We ran PBEsol+DMFT on tetragonal PtCuNi2 (P4/mmm) and found that its electronic specific-heat coefficient γ is 29.712 mJ/(mol K²).
When hcp Fe (sheared by +2.25% between the [0001] and [1-100] axes) is calculated with PBEsol+DMFT, the electronic specific-heat coefficient γ is 4.240 mJ/(mol K²). In the lab, unstrained Fe (α, Im-3m) shows a Sommerfeld coefficient of 4.98 mJ/(mol K²) (low-temperature specific heat).
When rhombohedral CrB3 (R-3m) is calculated with PBEsol+DMFT, the electronic specific-heat coefficient γ is 0.364 mJ/(mol K²).
We ran PBEsol+DMFT on cubic ScCdNi4 (F-43m) and found that its electronic specific-heat coefficient γ is 13.962 mJ/(mol K²).
We ran PBEsol+DMFT on tetragonal NbSiSe (P4/nmm) and found that its electronic specific-heat coefficient γ is 3.300 mJ/(mol K²).
When tetragonal SrCaNb2O6 (P4/mmm) (2/2 superlattice) is calculated with PBEsol+DMFT, the electronic specific-heat coefficient γ is 8.17 mJ/(mol K²).
When a (100) film of WPt2Ni (about 10 Å thick ({110} on the underlying tetragonal axes), with Co for the outermost Ni) is calculated with PBEsol+DMFT, the electronic specific-heat coefficient γ is 11.776 mJ/(mol K²).
When orthorhombic TaCoSe5 (Cmcm) (+0.75% uniaxial strain parallel to [100]) is calculated with PBEsol+DMFT, the electronic specific-heat coefficient γ is 9.996 mJ/(mol K²).
We ran PBEsol+DMFT on tetragonal VPd6In (P4/mmm) (under an applied pressure of 10 GPa) and found that its electronic specific-heat coefficient γ is 25.312 mJ/(mol K²).
We ran PBEsol+DMFT on orthorhombic HfPdPtAu (F222) and found that its electronic specific-heat coefficient γ is 2.768 mJ/(mol K²).
We ran PBEsol+DMFT on D022 VAl3 ((110)-plane biaxial strain: +2%) and found that its electronic specific-heat coefficient γ is 3.260 mJ/(mol K²).
When MnSn (P213) (on the lattice of MnGe) is calculated with PBEsol+DMFT, the electronic specific-heat coefficient γ is 20.54 mJ/(mol K²).
When cubic TiCu3 (Pm-3m) (lattice fixed to that of TiPd3) is calculated with PBEsol+DMFT, the electronic specific-heat coefficient γ is 29.280 mJ/(mol K²).
We ran PBEsol+DMFT on cubic NbFeIrAl(110) (F-43m) (8.6 Å thick film) and found that its electronic specific-heat coefficient γ is 22.116 mJ/(mol K²).
When tetragonal Cr4Rh4Ni5 (I4/m) is calculated with PBEsol+DMFT, the electronic specific-heat coefficient γ is 49.66 mJ/(mol K²).
When β-NbPt3 is calculated with PBEsol+DMFT, the electronic specific-heat coefficient γ is 4.424 mJ/(mol K²).
When monoclinic LaY2Fe4Ni5 (C2) is calculated with PBEsol+DMFT, the electronic specific-heat coefficient γ is 244.7 mJ/(mol K²).
We ran PBEsol+DMFT on tetragonal CdCo2P2 (I4/mmm) ((100)-plane biaxial strain: -0.75%) and found that its electronic specific-heat coefficient γ is 12.265 mJ/(mol K²).
We ran PBEsol+DMFT on orthorhombic ZrCoNiZn (F222) ((110)-plane biaxial strain: +1.5%) and found that its electronic specific-heat coefficient γ is 8.392 mJ/(mol K²).
We ran PBEsol+DMFT on tetragonal LaCoGeN(100) (P4/nmm) (7.6 Å thick film) and found that its electronic specific-heat coefficient γ is 8.196 mJ/(mol K²).
When trigonal Hf2TiTe6 (P-3m1) ((0001)-plane biaxial strain: -1%) is calculated with PBEsol+DMFT, the electronic specific-heat coefficient γ is 7.650 mJ/(mol K²).
When BaNi (P63/mmc) is calculated with PBEsol+DMFT, the electronic specific-heat coefficient γ is 3.676 mJ/(mol K²).
We ran PBEsol+DMFT on tetragonal RhCo2Ru2Al5 (P4/mmm) and found that its electronic specific-heat coefficient γ is 11.41 mJ/(mol K²).
We ran PBEsol+DMFT on monoclinic Ti2PS2 (C2/m) and found that its electronic specific-heat coefficient γ is 6.935 mJ/(mol K²).
When tetragonal FeRu4In5 (P4/mmm) (under an applied pressure of 10 GPa) is calculated with PBEsol+DMFT, the electronic specific-heat coefficient γ is 57.68 mJ/(mol K²).
When orthorhombic NbSi (Cmcm) is calculated with PBEsol+DMFT, the electronic specific-heat coefficient γ is 2.986 mJ/(mol K²).
We ran PBEsol+DMFT on Ta2Co (I4/mcm) (+3% uniaxial strain along [110]) and found that its electronic specific-heat coefficient γ is 6.315 mJ/(mol K²).
When Zr2FeZn (Cmmm) is calculated with PBEsol+DMFT, the electronic specific-heat coefficient γ is 18.904 mJ/(mol K²).
We ran PBEsol+DMFT on cubic Ti3GeO (Pm-3m) and found that its electronic specific-heat coefficient γ is 31.320 mJ/(mol K²).
When orthorhombic MgNiGaO4 (Imma) ((100)-plane biaxial strain: +1%) is calculated with PBEsol+DMFT, the electronic specific-heat coefficient γ is 26.712 mJ/(mol K²).
When the (100) surface of Hf2Rh2In (P4/mbm) (3.8 Å film) is calculated with PBEsol+DMFT, the electronic specific-heat coefficient γ is 10.575 mJ/(mol K²).
When cubic Ti3In(110) (Fm-3m) (4.6 Å thick film) is calculated with PBEsol+DMFT, the electronic specific-heat coefficient γ is 18.216 mJ/(mol K²).